According to r2SCAN, Sr2AgAuO4 (C2/m) has a mean on-site force constant Φii of Ag of 131 N/m, a mean on-site force constant Φii of Sr of 106 N/m, a mean on-site force constant Φii of Au of 399 N/m and a mean on-site force constant Φii of O of 150 N/m.
According to DD-r2SCANH with spin-orbit coupling, Sr2Nb2O7 (Cmc21) has a DD-r2SCANH minimum direct gap minus fundamental gap of 0.21 eV.
At the PBEsol level, Cs2PbZn2S4 (C2/m) shows a harmonic mean of the directional hole effective masses of 1.124 m₀, a shear modulus (VRH average) of 18.31 GPa, a Young's modulus (Voigt–Reuss–Hill average) of 45.91 GPa, a median optical excitation energy of 5.040 eV and a Poisson's ratio (Voigt–Reuss–Hill average) of 0.254.
At the rVV10 level, a two-dimensional crystal of KSnFBr₂ (No. 11) (1 layer) shows a CBM effective mass of 0.45 m₀.
At the HISS level, BaAs₂N (No. 12) (remark: doubtful) shows a calculated minimum direct energy gap of 0.779 eV.
According to r2SCAN, In₃TaO₇ (No. 2) has a bulk modulus −V(∂P/∂V) of 162 GPa.
At the r2SCAN+U level, CaPuF₆ (No. 166) shows a Pu-site μ_spin magnitude (incl. SOC) of 3.35 μB and a net spin magnetic moment including spin–orbit interaction of 3.84 μB per formula unit.
At the r2SCAN level, LaRhIn₅ (No. 123) shows an average frequency weighted by the La partial VDOS of 120 cm-1, an average frequency weighted by the Rh partial VDOS of 136 cm-1 and an average frequency weighted by the In partial VDOS of 102 cm-1.
At the r2SCAN+rVV10 level, Na₃LiU₃Se₈ (No. 166) shows a calculated bandgap energy of 0.52 eV.
At the HSE12s level, MoGeO2 (R-3m) (-3% uniaxial strain along [11-20], other dimensions held) shows a mean Fermi velocity ⟨vF⟩ of 7.054 10⁵ m/s and a stress along the uniaxial loading direction (positive for tension) of -8.991 GPa.
According to G0W0 with spin-orbit coupling, TiNbSbO₆ (No. 2) has a calculated bandgap energy of 3.94 eV.
According to r2SCAN, Sc₄NiZn₂Ga (No. 166) has a mean Bader atomic volume of scandium of 11.8 Å3, a mean Bader atomic volume of nickel of 24.0 Å3, a mean Bader atomic volume of zinc of 22.4 Å3 and a mean Bader atomic volume of gallium of 25.8 Å3.